Computed values

We ran MACE-MPA-0 (machine-learned potential) on MgGeO3 in C2/m and found that its cell volume V (Z = 4) is 220.9 Å³.
When Rb₄GeP₄Se₁₂ in #29 is calculated with revPBE (remark: it relaxed far from the starting structure), the cell volume is 3224 Å³ and the number of formula units Z is 4.
When GaPd₂AgSr in #119 is calculated with HSE06, the unit cell volume is 213.1 Å³, the number of formula units Z is 2 and the volume per atom is 21.31 Å³.
We ran r2SCAN+rVV10 on Pu₂ThI₆ in #160 and found that its cell volume (hexagonal axes, 27 atoms) is 1017 Å³ and its volume per atom is 37.65 Å³.
We ran r²SCAN on Al₂CoMn in #123 and found that its cell volume (Z = 1) is 49.48 Å³.
When Ti₂HfBa₃O₉ in #38 is calculated with r²SCAN, the cell volume V is 407.3 Å³ and the number of formula units Z is 2.
We ran HSE06+D3 on ZnMgTeSe in #160 and found that its cell volume V (hexagonal axes) is 318.5 Å³, its number of formula units Z is 3 and its volume per atom is 26.54 Å³.
We ran r²SCAN on AlWTaTi in #44 and found that its unit cell volume is 130.8 Å³ and its number of formula units Z is 2.
When ordered Hf₀.₇₅Zr₀.₂₅O₂ in #15 is calculated with r²SCAN, the cell volume V (48 atoms) is 676.8 Å³.
When CuNi3Au3In3 in P3m1 is calculated with PET-OMat-S (machine-learned potential), the unit cell volume is 173.4 Å³ and the number of atoms in the cell is 10.
We ran LDA on hexagonal GST124 in #166 and found that its cell volume (hexagonal axes) is 629.9 Å³, its number of formula units Z is 3 and its volume per atom is 30.00 Å³.
When TiHf₂C₃ in #139 is calculated with vdW-DF2, the unit cell volume (Z = 2) is 149.7 Å³.
When Cu₅Cs₃O₄ in #4 is calculated with r2SCAN+U, the unit cell volume is 552.7 Å³ and the number of atoms in the cell is 24.
We ran PET-OMat-S (machine-learned potential) on Sr3YAl8 in P3m1 and found that its cell volume V (12 atoms) is 274.2 Å³ and its volume per atom is 22.85 Å³.
We ran GGA-PBEsol on ZnPdC₂N₂ in #63 and found that its unit-cell volume (24 atoms) is 380.4 Å³.
When NiCo in #12 is calculated with GGA-PBEsol, the cell volume V is 82.95 Å³ and the number of atoms in the cell is 8.